First-principles data

| crystal | space group | theory | result |
|---|---|---|---|
| Sc₅Ga₂Bi₂ | Cmce | DFT-r2SCAN | 3d orbital population per Sc atom (occupied states) 1.8; Sc 3d-band center vs. EF (occupied states) -1.78 eV; 4s orbital population per Ga atom (occupied states) 1.2; Ga 4s-band center vs. EF (occupied states) -6.57 eV; 4p orbital population per Ga atom (occupied states) 2.8; Ga 4p-band center vs. EF (occupied states) -2.03 eV |
| Sc₂CoRu | Fm-3m | DFT-r2SCAN | closest Sc–Co contact distance 2.75 Å; closest Sc–Ru contact distance 2.75 Å |